Calculated properties

At the r²SCAN level, Sr₂CaInC (P4/mmm) shows a resistivity times mean free path, ρλ (along c) of 18.50 10⁻¹⁶ Ω m². According to r²SCAN, Sc₂HfPt₂ (P-3m1) has a resistivity times mean free path, ρλ (along c) of 26.73 10⁻¹⁶ Ω m². At the r²SCAN level, BaTa₂P₂ (I4/mmm) shows a resistivity times mean free path, ρλ (along c) of 31.42 10⁻¹⁶ Ω m². At the r²SCAN level, YMg₅ (P6/mmm) shows a resistivity times mean free path, ρλ (along c) of 12.63 10⁻¹⁶ Ω m².